Simulation summary

When Pt2Ag3 in I4/mmm is calculated with AM05, the unit-cell volume (Z = 2) is 158.8 Å³.
We ran DFT (PBEsol) on CdRhNiPb in F-43m and found that its unit-cell volume is 261.3 Å³, its number of formula units Z is 4 and its volume per atom is 16.33 Å³.
When Li₂BaGeSe₄ in I-42m, no. 121 is calculated with DFT (PBEsol), the unit-cell volume is 398.5 Å³ and the number of atoms in the cell is 16.
When rhombohedral potassium hexafluoroarsenate in R-3, no. 148 is calculated with PBE+D4, the unit-cell volume (hexagonal axes) is 347.8 Å³ and the number of formula units Z is 3.
We ran r2SCAN meta-GGA on CdAuCuGeS₃Te in P1, no. 1 and found that its unit-cell volume is 185.5 Å³ and its number of atoms in the cell is 8.
When Y2ZrN3 in P-3m1 is calculated with DFT (PBEsol), the unit-cell volume (Z = 1) is 79.74 Å³.
When HfN in P63/mmc is calculated with r2SCAN meta-GGA, the unit-cell volume is 232.0 Å³ and the number of atoms in the cell is 20.
When LaAu2In2 in I4/mmm is calculated with MACE-MPA-0 (machine-learned potential), the unit-cell volume (Z = 2) is 244.9 Å³ and the volume per atom is 24.49 Å³.
When ordered PbS₀.₅Se₀.₅ in Fd-3m, no. 227 is calculated with DFT (PBEsol), the unit-cell volume (64 atoms) is 1730 Å³.
When Hf₂LaKO₆ in Amm2, no. 38 is calculated with DFT (PBEsol) (remark: doubtful), the unit-cell volume (Z = 2) is 276.6 Å³ and the volume per atom is 13.83 Å³.
When FeB-type titanium monosilicide in Pnma, no. 62 is calculated with DFT-LDA, the unit-cell volume (8 atoms) is 113.7 Å³ and the volume per atom is 14.21 Å³.
When Hf3Ti3Ni4Zn2 in I4/mmm is calculated with PET-OMat-S (machine-learned potential), the unit-cell volume is 371.5 Å³, the number of formula units Z is 2 and the volume per atom is 15.48 Å³.